First-principles data

According to r2SCAN with spin–orbit coupling, hole transport in BeGeN2 [Pna21, No. 33] has a S at carrier concentration 1e+18 cm⁻³ and T = 900 K of 760 uV/K, a S at carrier concentration 1e+19 cm⁻³ and T = 900 K of 562 uV/K, a S at carrier concentration 1e+20 cm⁻³ and T = 900 K of 366 uV/K and a S at carrier concentration 1e+21 cm⁻³ and T = 900 K of 182 uV/K. According to HSE06, C14H28MnN2O12S2 [P-1, No. 2] has a calculated minimum direct energy gap of 5.03 eV. At the r2SCAN with HSE06 band edges level, a Ga-on-Ag antisite defect (Ga_Ag) in Ag2GaAlO4 [P-3m1, No. 164] (remark: further charges may be stable) shows a zero-phonon transition energy for hole capture by the q = 0 defect of 1.24 eV, a relaxation energy for hole capture in charge state 0 of 0.42 eV, an average phonon energy for hole capture in charge state 0 of 57 meV, a Huang–Rhys factor S (lower bound, hole capture, q = 0) of 7.4, a ΔEb (classical, nonradiative hole capture, q = 0) of 0.39 eV and a luminescence peak if a centre of charge 0 captures a hole radiatively of 0.81 eV. According to r2SCAN+rVV10, Ge3Br5F [Cm, No. 8] has a calculated minimum direct energy gap of 2.78 eV.